Simulation summary

C3CaNb3 (I4132) by r2SCAN -> unit cell volume (56 atoms) 775.0 Å³
tetragonal SeTl (I4/mcm) by vdW-DF2 -> cell volume (Z = 8) 538.9 Å³
Ba2Cu3P (Pmm2) by PBEsol -> cell volume 137.6 Å³, number of atoms in the cell 6
Pb5HgS6 (P-3m1) by PBEsol -> cell volume (12 atoms) 296.5 Å³, volume per atom 24.71 Å³
vacancy-ordered double perovskite Cs2PtCl6 (Fm-3m) by r2SCAN -> conventional cell volume (Z = 4) 1105 Å³
Ba3Si2Zn4 (C2/m) by r2SCAN -> conventional cell volume 493.0 Å³, number of formula units Z 2
Al2MgS3Se (Cm) by PBEsol -> unit-cell volume 312.3 Å³, number of atoms in the cell 14
ZrTiSi2 (Pmc21) by r2SCAN -> unit cell volume (8 atoms) 130.5 Å³, volume per atom 16.31 Å³
GaN3Sc2 (I4/mmm) by r2SCAN -> cell volume (12 atoms) 130.8 Å³
ordered W0.25Mo0.75C (Pmn21) by r2SCAN -> conventional cell volume 165.8 Å³, number of atoms in the cell 16
t-O2Zr by HSE06 -> volume of the conventional unit cell 66.96 Å³, number of formula units Z 2
BaO6Pt2Sr (Amm2) by PBEsol -> cell volume 257.3 Å³, number of formula units Z 2
tetragonal scheelite BiVO4 (I41/a) by revPBE -> volume of the unit cell (24 atoms) 321.4 Å³
W6PtAg (Pm-3) by EAM (force field) -> unit cell volume (8 atoms) 133.9 Å³, volume per atom 16.74 Å³
AlCo3Zr2 (R-3m) by r2SCAN -> conventional cell volume (hexagonal axes) 255.0 Å³, number of formula units Z 3, volume per atom 14.17 Å³
AlAs2Ga5N4 (P3m1) by HISS -> cell volume V 170.8 Å³, number of formula units Z 1